BiSbAlS4Br (Cm), -0.8% biaxial strain in the (001) plane by MACE-MPA-0+D3(BJ) (machine-learned potential) → lowest q = 0 optical phonon frequency ν_opt (minus sign if imaginary) 49.17 cm-1
Al2MoRu3 (P4/mmm) by SevenNet-l3i5 (machine-learned potential) → lowest q = 0 optical phonon frequency ν_opt (minus sign if imaginary) 52.47 cm-1
CaGa5Sc4 (P4/mmm) by GGA-PBEsol → lowest q = 0 optical phonon frequency ν_opt (minus sign if imaginary) 66.31 cm-1
S2SeSn5Te2 (C2/m) by PET-OMat-S (machine-learned potential) → lowest q = 0 optical phonon frequency ν_opt (minus sign if imaginary) -53.19 cm-1
Al2GaInN3Sb (Pm), using the InGaAl2N3As cell parameters by GGA-PBEsol → lowest q = 0 optical phonon frequency ν_opt (minus sign if imaginary) 20.05 cm-1
B2 AuMg (Pm-3m), +2.25% biaxial strain in (001), no Poisson relaxation by EAM (force field) → lowest q = 0 optical phonon frequency ν_opt (minus sign if imaginary) 228.6 cm-1
ScCu4Cd (F-43m), -2.4% biaxial strain in the (110) plane by PET-MAD-S 1.6 (machine-learned potential) → lowest q = 0 optical phonon frequency ν_opt (minus sign if imaginary) 115.3 cm-1
orthorhombic GeS (Pnma), [010]–[100] shear strain: +1.5% by r2SCAN+rVV10 → lowest q = 0 optical phonon frequency ν_opt (minus sign if imaginary) 43.82 cm-1
AlGa2NP2 (Imm2), at 2 gigapascals by r²SCAN → lowest q = 0 optical phonon frequency ν_opt (minus sign if imaginary) 91.66 cm-1, lattice thermal conductivity at 300 K, averaged over x, y and z 35.30 W/m·K, directionally averaged lattice thermal conductivity at 300 K without isotope scattering 36.23 W/m·K
OSSn (P2_12_12), using the PbSO cell parameters by r2SCAN+rVV10 → lowest q = 0 optical phonon frequency ν_opt (minus sign if imaginary) 50.44 cm-1
Rh5Ti (Cmmm), uniaxially strained by -1% along [001] by HSE06 → lowest q = 0 optical phonon frequency ν_opt (minus sign if imaginary) 135.8 cm-1
Cd2S3Se3Zn4 (P3m1), (10-10) plane strained biaxially by +1% by PET-OMAD-S (machine-learned potential) → lowest q = 0 optical phonon frequency ν_opt (minus sign if imaginary) 28.23 cm-1
AgKTe (P6_3/mmc) by GGA-PBEsol → lowest q = 0 optical phonon frequency ν_opt (minus sign if imaginary) 35.96 cm-1
AsB4Ga3N6 (R3m) by PET-MAD-S 1.6 (machine-learned potential) → lowest q = 0 optical phonon frequency ν_opt (minus sign if imaginary) 62.98 cm-1
Br2CsF2Rb (I4mm) by GGA-PBEsol → lowest q = 0 optical phonon frequency ν_opt (minus sign if imaginary) 38.38 cm-1, orientationally averaged electronic relative permittivity εr,∞ 2.920, directionally averaged long-wavelength refractive index 1.709, birefringence Δn (ne − no) 0.433
GeS2Se2Si (C2) by GGA-PBEsol → lowest q = 0 optical phonon frequency ν_opt (minus sign if imaginary) 57.11 cm-1, orientationally averaged electronic relative permittivity εr,∞ 6.700, lattice thermal conductivity at 300 K, averaged over x, y and z 3.958 W/m·K, directionally averaged lattice thermal conductivity at 300 K without isotope scattering 4.059 W/m·K, directionally averaged long-wavelength refractive index 2.588
Cu5Pb (R32) by SevenNet-0 (machine-learned potential) → lowest q = 0 optical phonon frequency ν_opt (minus sign if imaginary) -46.25 cm-1
B2CGdNi2 (I4/mmm) by r²SCAN → lowest q = 0 optical phonon frequency ν_opt (minus sign if imaginary) 124.9 cm-1
Ag2CdGeSe3Te (Cm), +1.6% biaxial strain in the (010) plane, other dimensions held by vdW-DF2 → lowest q = 0 optical phonon frequency ν_opt (minus sign if imaginary) 24.52 cm-1
AgCaGaLa (F-43m) by HSEsol → lowest q = 0 optical phonon frequency ν_opt (minus sign if imaginary) 73.08 cm-1
HfNb5 (Cmmm), at 7.5 GPa by r²SCAN → lowest q = 0 optical phonon frequency ν_opt (minus sign if imaginary) 87.92 cm-1
alpha-As2Se3, +2.25% biaxial strain in (010), no Poisson relaxation by rVV10 → lowest q = 0 optical phonon frequency ν_opt (minus sign if imaginary) 14.13 cm-1
TiMo7 (P4/mmm), -3% biaxial strain in the (001) plane, other dimensions held by r²SCAN → lowest q = 0 optical phonon frequency ν_opt (minus sign if imaginary) 167.1 cm-1
NbRh5 (Cmmm), +2.4% biaxial strain in (001), no Poisson relaxation by r²SCAN → lowest q = 0 optical phonon frequency ν_opt (minus sign if imaginary) 123.2 cm-1